In<sub>2</sub>GaAlAs<sub>4</sub> (indium gallium aluminum arsenide) in I-4, #82
functional: DFT-r2SCAN
volume of the conventional unit cell: 407.0 Å³
number of formula units Z: 2

Pb<sub>5</sub>CdSe<sub>6</sub> (lead cadmium selenide) in C2/m, #12
functional: DFT-r2SCAN
volume of the conventional unit cell: 681.6 Å³
number of atoms in the cell: 24

D0c Pt<sub>3</sub>Al
functional: DFT-r2SCAN
volume of the conventional unit cell (Z = 4): 236.0 Å³

KGeP in R3m, #160
functional: DFT-PBEsol
volume of the conventional unit cell (hexagonal axes, Z = 3): 222.2 Å³
volume per atom: 24.69 Å³

CsH<sub>2</sub>AsO<sub>4</sub> in P2<sub>1</sub>/m, #11
functional: DFT-PBE
volume of the conventional unit cell: 268.9 Å³
number of atoms in the cell: 16

AuBr (gold bromide) in F-43m, #216
functional: r2SCAN+rVV10
volume of the conventional unit cell: 230.9 Å³
number of atoms in the cell: 8

Mg-Sc-Pt compound MgScPt in Cmcm, #63
functional: DFT-HSE06
volume of the conventional unit cell (12 atoms): 224.2 Å³
volume per atom: 18.68 Å³

Nd3N2S in P-3m1
functional: DFT-r2SCAN
volume of the conventional unit cell: 115.1 Å³
number of formula units Z: 1

C15 ZrFe2 in Fd-3m
functional: DFT-PBE
volume of the conventional unit cell: 347.3 Å³
number of atoms in the cell: 24
volume per atom: 14.47 Å³

HfRuPdSi<sub>2</sub> (hafnium ruthenium palladium silicide) in I-4m2, #119
functional: DFT-PBEsol
volume of the conventional unit cell: 151.1 Å³
number of atoms in the cell: 10

CdSb-type ZnSb
functional: optB88-vdW
volume of the conventional unit cell: 402.4 Å³
number of atoms in the cell: 16

Pb<sub>2</sub>RuO<sub>4</sub> (lead ruthenium oxide) in I4/mmm, #139
functional: SevenNet-l3i5 (machine-learned potential)
volume of the conventional unit cell (14 atoms): 202.4 Å³